Computed values

formula & space group & functional & remark & result \\
\hline
Al2CoRu & P4/mmm & r²SCAN & - & volume of the conventional unit cell (4 atoms) 49.48 Å³; volume per atom 12.37 Å³ \\
B2 RhIn & - & MS-B86bl & - & volume of the conventional unit cell (2 atoms) 32.92 Å³ \\
KGaSnO₄ & C2/m & r²SCAN & - & unit-cell volume 414.4 Å³; number of formula units Z 4 \\
TlZnVF6 & Imma & r2SCAN+U & - & cell volume 556.2 Å³; number of atoms in the cell 36 \\
ZrGeTe4 & Cmc21 & PET-MAD-S 1.6+D3(BJ) (machine-learned potential) & - & unit cell volume (Z = 4) 709.4 Å³; volume per atom 29.56 Å³ \\
Na₂TlInBr₄ & Imma & GGA-PBEsol & - & unit-cell volume (32 atoms) 975.3 Å³; volume per atom 30.48 Å³ \\
Mn₄SnO₈ & C2/m & r2SCAN+U & - & conventional cell volume (Z = 2) 317.7 Å³ \\
Ti8W7 & P42/mnm & r²SCAN & - & conventional cell volume 487.2 Å³; number of atoms in the cell 30 \\
MnCd₃Te₄ & P-43m & r²SCAN & not the ground state & cell volume (Z = 1) 274.6 Å³; volume per atom 34.33 Å³ \\
TaAs (tantalum arsenide) & F-43m & GGA-PBE & - & cell volume V 195.8 Å³; number of atoms in the cell 8; volume per atom 24.48 Å³ \\
GaIn3As2PSb & Cm & HSE12s & - & unit cell volume (16 atoms) 440.5 Å³ \\
Pt₃Si₂ & R-3c & r²SCAN & - & unit cell volume (hexagonal axes) 463.8 Å³; number of formula units Z 6 \\
CsRbAu₂ & P6₃/mmc & GGA-PBE & - & unit cell volume 377.7 Å³; number of atoms in the cell 8 \\
Lu₂SSe₂ & C2 & SevenNet-l3i5 (machine-learned potential) & - & unit-cell volume (20 atoms) 531.7 Å³; volume per atom 26.58 Å³ \\
NaCl-type lanthanum monoselenide & - & r²SCAN & - & unit cell volume 227.7 Å³; number of formula units Z 4 \\
Cd2SnGeO6 & R3 & GGA-PBE & - & unit cell volume (hexagonal axes) 381.9 Å³; number of atoms in the cell 30; volume per atom 12.73 Å³ \\